First-principles data

With r2SCAN, we obtain for GaN, doped with 10^17.8 cm⁻³ Mg and 10^17.45 cm⁻³ Ge, grown at 1100 °C with anion share 1 a Fermi energy εF at a temperature of 300 K of 0.225 eV and an acceptor ionization energy of 0.218 eV.